Na3ScF6 (Ia-3, #206) / HSE06 / highest zone-centre vibrational wavenumber from HSE06, excluding the LO shift 495 cm^-1 / IR intensity of the strongest mode (HSE06) 1099 km/mol per formula unit / ΣI_IR/V (all modes, HSE06) 15.98 km/mol per Å³ / HSE06 IR intensity ratio I_max/ΣI 49 % / wavenumber of the most intense infrared band calculated with HSE06 452 cm^-1